Simulation summary

Within r2SCAN with HSE06 band edges, a carbon interstitial (C_i) in CaB2C2 in I4/mcm (defect formation energy minimized over growth conditions) is found to have a formation energy E_f of the defect with charge +3 for a Fermi level at the top of the valence band of 3.88 eV, a formation energy E_f of the defect with charge +2 for a Fermi level at the top of the valence band of 3.48 eV, a formation energy E_f of the defect with charge 0 for a Fermi level at the top of the valence band of 3.74 eV, a formation energy E_f of the defect with charge -1 for a Fermi level at the top of the valence band of 4.54 eV and a formation energy E_f of the defect with charge -2 for a Fermi level at the top of the valence band of 5.76 eV.

Within r2SCAN+rVV10 with HSE06 band edges, a selenium-on-cadmium antisite (Se_Cd) in Cd4TeSe3 in P-43m (defect formation energy minimized over growth conditions) (remark: further charges may be stable) is found to have a formation energy E_f of the defect with charge +2 for a Fermi level at the top of the valence band of 1.68 eV, a formation energy E_f of the defect with charge +1 for a Fermi level at the top of the valence band of 1.76 eV, a formation energy E_f of the defect with charge 0 for a Fermi level at the top of the valence band of 2.08 eV, a formation energy E_f of the defect with charge -1 for a Fermi level at the top of the valence band of 3.52 eV and a formation energy E_f of the defect with charge -2 for a Fermi level at the top of the valence band of 4.83 eV.

Within r2SCAN with HSE06 band edges, a substitutional copper impurity at the zirconium site (Cu_Zr) in monoclinic ZrO2 in P21/c (defect formation energy minimized over growth conditions) is found to have a formation energy E_f of the defect with charge +2 for a Fermi level at the top of the valence band of 1.97 eV, a formation energy E_f of the defect with charge +1 for a Fermi level at the top of the valence band of 2.70 eV, a formation energy E_f of the defect with charge -1 for a Fermi level at the top of the valence band of 4.62 eV and a formation energy E_f of the defect with charge -2 for a Fermi level at the top of the valence band of 6.51 eV.

Within r2SCAN with HSE06 band edges, a substitutional lithium impurity at the cadmium site (Li_Cd) in SnCdCu2Se3S in Cm (defect formation energy minimized over growth conditions) is found to have a formation energy E_f of the defect with charge 0 for a Fermi level at the top of the valence band of 0.64 eV and a formation energy E_f of the defect with charge -1 for a Fermi level at the top of the valence band of 0.68 eV.

A substitutional promethium impurity at the strontium site (Pm_Sr) in SnHf3Sr4O12 in P-1 (Wyckoff 2i, x = 0.01, y = 0.52, z = 0.25, growth conditions giving the defect its lowest formation energy) was studied in r2SCAN with HSE06 band edges, where its formation energy E_f of the defect with charge +1 for a Fermi level at the top of the valence band equals -2.92 eV and its formation energy E_f of the defect with charge -1 for a Fermi level at the top of the valence band equals 7.18 eV.

Within r2SCAN with HSE06 band edges, a substitutional chlorine impurity at the oxygen site (Cl_O) in W2O11P2 in Pnma (4c site (0.49, 0.25, 0.11), most favorable growth conditions for this defect) (remark: further charges may be stable) is found to have a formation energy E_f of the defect with charge +1 for a Fermi level at the top of the valence band of -2.85 eV.

Within r2SCAN with HSE06 band edges, a nitrogen-on-aluminum antisite (N_Al) in AlGaN2 in I-42d (defect formation energy minimized over growth conditions) is found to have a formation energy E_f of the defect with charge +2 for a Fermi level at the top of the valence band of 5.72 eV, a formation energy E_f of the defect with charge +1 for a Fermi level at the top of the valence band of 6.89 eV, a formation energy E_f of the defect with charge 0 for a Fermi level at the top of the valence band of 9.30 eV, a formation energy E_f of the defect with charge -1 for a Fermi level at the top of the valence band of 11.92 eV and a formation energy E_f of the defect with charge -2 for a Fermi level at the top of the valence band of 16.07 eV.

Zr on Y's site in SrY2S4 in Pnma (site 4c at 0.08 0.25 0.9, in the growth that favours it most) was studied in r2SCAN with HSE06 band edges (remark: further charges may be stable), where its formation energy E_f of the defect with charge +1 for a Fermi level at the top of the valence band equals -1.98 eV and its formation energy E_f of the defect with charge 0 for a Fermi level at the top of the valence band equals 0.28 eV.